DFT results

Within r²SCAN, Hf6MnSi2 [P-62m] is found to have an E_above_hull of 111 meV per atom, an E_coh per atom of 6.08 eV atom⁻¹, a density of states at the Fermi level of 0.57 per eV per atom, a γ_bare of 12.06 mJ/(mol K²), a density of 11.52 g/cc and an energy of formation including the spin-orbit interaction of -0.451 eV atom⁻¹. Sc8RhIn3 [P63mc] was studied in r²SCAN, where its E_above_hull equals 0.0 meV per atom, its E_coh per atom equals 4.29 eV atom⁻¹, its density of states at the Fermi level equals 0.24 per eV per atom, its γ_bare equals 7.0 mJ/(mol K²) and its density equals 4.98 g/cc. Within r2SCAN+rVV10, amorphous Ge41As21Te22Se16 (remark: a learned potential made the glass) is found to have a vibrational entropy S_vib at 300 K of 4.94 k_B per atom and a zero point energy E_ZP of 25.4 meV per atom. Within r²SCAN, CuAg2Au6 [C2/m] is found to have an E_above_hull of 18 meV per atom, an E_coh per atom of 3.40 eV atom⁻¹, a density of states at the Fermi level of 0.26 per eV per atom, a γ_bare of 5.49 mJ/(mol K²), a density of 15.99 g/cc and an energy of formation including the spin-orbit interaction of -0.045 eV atom⁻¹.